Computed values

r2SCAN meta-GGA predicts that YMnBi2 in P4/nmm has a shear modulus of 34 GPa and a Young's modulus of 85 GPa.

r2SCAN+rVV10 predicts that tetragonal Tl<sub>5</sub>AtBr<sub>8</sub> in I-4, tetragonal has a mean Bader basin volume (Tl) of 32.0 Å³, a mean Bader basin volume (At) of 31.1 Å³ and a mean Bader basin volume (Br) of 35.3 Å³.

r2SCAN+rVV10 gives tetragonal CrO<sub>2</sub>(101) grown on rhombohedral TlBiTe<sub>2</sub>(0001) a shortest distance across of 2.50 Å and an interface dipole of 1.56 eV.

r2SCAN meta-GGA predicts that ZrNiH in Cmcm has an absorption of a small sphere in water (400 to 700 nm) of 16 μm²/μm³ and an absorption of a small sphere in water (700 to 1350 nm) of 5.1 μm²/μm³.

r2SCAN+rVV10 predicts that FrPaAs2 in R-3m has an energy above hull of 0.0 meV/atom, a density of 7.48 g/cm³ and a formation energy with spin-orbit coupling of -0.968 eV/atom.

r2SCAN meta-GGA predicts that tetragonal LaY<sub>2</sub>O<sub>4</sub>I in P4/mmm, tetragonal (on the lattice of LaSb2O4I) has a mean distance to the nearest neighbour of 2.385 Å and a mean distance from the Y site to its 4 nearest neighbours of 2.157 Å.

r2SCAN meta-GGA gives orthorhombic BaTm<sub>2</sub>ZnO<sub>5</sub> in Pnma, orthorhombic (at 300 K) a cubic forces at classical thermal displacements percent of harmonic of 14, a four phonon percent of heat carrying phonons scattering of 5 and a tunnelling percent of conductivity of 12.

HSE06 hybrid DFT predicts that Ca2BN in P21/c has a computed band gap of 0.00 eV.